Calculated properties

According to r2SCAN, Ba2HfF8 in Pnma has an average QTAIM atomic volume of Ba of 22.8 Å^3, an average QTAIM atomic volume of Hf of 9.2 Å^3 and an average QTAIM atomic volume of F of 13.3 Å^3.
According to r2SCAN, FeCuAl2 in Fm-3m has an average QTAIM atomic volume of Fe of 18.9 Å^3, an average QTAIM atomic volume of Cu of 16.9 Å^3 and an average QTAIM atomic volume of Al of 7.3 Å^3.
At the r2SCAN level, FrTaF6 in R-3 shows an average QTAIM atomic volume of Fr of 40.6 Å^3, an average QTAIM atomic volume of Ta of 8.6 Å^3 and an average QTAIM atomic volume of F of 17.1 Å^3.
According to r2SCAN, ZrPt8Al2 in Immm has an average QTAIM atomic volume of Zr of 11.2 Å^3, an average QTAIM atomic volume of Pt of 19.1 Å^3 and an average QTAIM atomic volume of Al of 4.8 Å^3.
According to r2SCAN, magnesium selenate in Cmce has an average QTAIM atomic volume of Mg of 5.0 Å^3, an average QTAIM atomic volume of Se of 7.8 Å^3 and an average QTAIM atomic volume of O of 14.4 Å^3.
At the r²SCAN+rVV10 level, C2H24Co2N22O8 in P-1 shows an average QTAIM atomic volume of Co of 7.6 Å^3, an average QTAIM atomic volume of C of 5.8 Å^3, an average QTAIM atomic volume of O of 15.0 Å^3, an average QTAIM atomic volume of N of 12.0 Å^3 and an average QTAIM atomic volume of H of 3.0 Å^3.
At the r2SCAN level, Ca3Cu3Ga8 in C2/m shows an average QTAIM atomic volume of Ca of 13.3 Å^3, an average QTAIM atomic volume of Cu of 17.5 Å^3 and an average QTAIM atomic volume of Ga of 19.8 Å^3.
At the r2SCAN level, La4FeAg in C2/c shows an average QTAIM atomic volume of La of 30.3 Å^3, an average QTAIM atomic volume of Fe of 23.9 Å^3 and an average QTAIM atomic volume of Ag of 36.2 Å^3.
According to r2SCAN, RuInSn2 in Cmcm has an average QTAIM atomic volume of Ru of 20.1 Å^3, an average QTAIM atomic volume of In of 20.5 Å^3 and an average QTAIM atomic volume of Sn of 21.7 Å^3.
According to r²SCAN+rVV10, C13H6CrO5 in P-1 has an average QTAIM atomic volume of Cr of 9.0 Å^3, an average QTAIM atomic volume of H of 5.8 Å^3, an average QTAIM atomic volume of C of 9.8 Å^3 and an average QTAIM atomic volume of O of 18.8 Å^3.
At the r2SCAN level, Lu6Ge4O17 in P2/c shows an average QTAIM atomic volume of Lu of 12.4 Å^3, an average QTAIM atomic volume of Ge of 7.6 Å^3 and an average QTAIM atomic volume of O of 15.4 Å^3.
At the r2SCAN level, RhCmO3 in Pnma shows an average QTAIM atomic volume of Rh of 11.6 Å^3, a ⟨V_Bader⟩(Cm) of 15.9 Å^3 and an average QTAIM atomic volume of O of 10.9 Å^3.